Calculated properties

In$_{4}$LaBa (P6/mmm); MACE-MPA-0 (machine-learned potential); ΔH$_{f}$: -0.48 eV per atom
Yb$_{2}$CuS$_{2}$O$_{14}$Te$_{2}$ (P$\bar{1}$); r2SCAN+U; V$_{zz}$(Cu): -18.5 ×10²¹ V/m²; Cu quadrupolar asymmetry parameter η$_{Q}$: 0.12; absolute value of eQV_zz/h at the copper nucleus: 98.2 MHz; Cu NQR frequency ν$_{NQR}$ (highest line): 49.2 MHz; V$_{zz}$(Te): -49.3 ×10²¹ V/m²; Te quadrupolar asymmetry parameter η$_{Q}$: 0.13
NbCrO$_{4}$ (I$\bar{4}$m2); r2SCAN+U; saturation magnetization: 0.49 T
Zn$_{7}$Pt$_{3}$ (Amm2); PET-OMat-S (machine-learned potential); cell volume per atom: 14.8 Å^3/atom
C$_{34}$H$_{18}$O$_{2}$ (C2); r2SCAN+rVV10; calculated VBM–CBM gap: 1.83 eV
Zr3Co2Zn9 (Immm); r2SCAN meta-GGA; maximum ρλ over the transport axes: 27.8 ×10⁻¹⁶ Ω m²; current spin polarization: 37 %
RhGdSr$_{3}$O$_{6}$ (R$\bar{3}$c), T/K = 300; r2SCAN meta-GGA; frequency ω at which the normalized cumulative κ$_{L}$ reaches 50%: 66 1/cm; frequency ω at which the normalized cumulative κ$_{L}$ reaches 90%: 165 1/cm
Cu2ZnSiTeSe3 (Cm); HSE06 + SOC; σ/τ (undoped, best-conducting axis, 900 K): 0.0028 ×10¹⁸ per Ω m s; electrical conductivity divided by relaxation time (undoped, second-best conducting axis, 900 K): 0.0017 ×10¹⁸ per Ω m s; smallest eigenvalue of the σ/τ tensor at zero doping and 900 K: 0.0013 ×10¹⁸ per Ω m s
Ba2CaF8 (Cm); r2SCAN meta-GGA; absolute value of eQV_zz/h at the calcium nucleus: 2.42 MHz; Ca NQR frequency ν$_{NQR}$ (highest line): 0.497 MHz
AgSbTe$_{2}$ (R$\bar{3}$m); r2SCAN+rVV10; absorption cross section per particle volume (C$_{abs}$/V) for a small sphere immersed in water, 400 to 700 nm: 5.6 μm²/μm³; absorption cross section per particle volume (C$_{abs}$/V) for a small sphere immersed in water, 700 to 1350 nm: 1.6 μm²/μm³
TbBi2O4Cl (P4/mmm), at 300 K; r2SCAN meta-GGA; median heat-carrier speed in the least thermally conductive direction: 1.2 km/s; median phonon scattering time for heat-carrying modes in the direction of poorest heat conduction: 25 ps
Al$_{4}$Ti (R$\bar{3}$m); DFT (PBEsol); electrical resistivity at 300 K: 15.2 micro-ohm cm